We ran PBEsol on Y<sub>6</sub>In<sub>2</sub>O (Fm-3m) and found that its total magnetic moment is 0.00 μB/formula unit.

When NaZnAlN<sub>2</sub> (P2/m) is calculated with r²SCAN, the total magnetic moment is 0.00 μB/formula unit.

When BaSrFe<sub>2</sub>O<sub>6</sub> (Fm-3m) is calculated with PBEsol (remark: another spin order may be lower), the total magnetic moment is 6.94 μB/formula unit.

When Cs<sub>2</sub>KCeBr<sub>6</sub> (Fm-3m) is calculated with r²SCAN+U, the total magnetic moment is 1.0 μB/formula unit.

We ran r²SCAN+U on YMg<sub>30</sub>MnO<sub>32</sub> (P4/mmm) and found that its total magnetic moment is 4.59 μB/formula unit.

When CaMg<sub>6</sub>ZrB<sub>4</sub> (P3m1) is calculated with r²SCAN, the total magnetic moment is 0.00 μB/formula unit.

When LiSc<sub>2</sub>Cu<sub>3</sub>P<sub>4</sub> (P3m1) is calculated with r²SCAN+rVV10, the total magnetic moment is 0.00 μB/formula unit.

When KHgBe2F8 (C2/m) is calculated with r²SCAN, the total magnetic moment is 0.00 μB/formula unit.

We ran r²SCAN on Sc<sub>4</sub>AsTe<sub>3</sub> (Cmmm) and found that its total magnetic moment is 0.00 μB/formula unit.

When HoLaO2Te (P4/mmm) is calculated with PBEsol (remark: 4f moments left out), the total magnetic moment is 0.00 μB/formula unit.

We ran r²SCAN on HfS (hafnium monosulfide) (P4/nmm) and found that its total magnetic moment is 0.00 μB/formula unit.

When HoNi2Ge2 (I4/mmm) is calculated with r²SCAN (remark: not the ground state; doubtful: the cell isn't fully relaxed), the total magnetic moment is 3.79 μB/formula unit.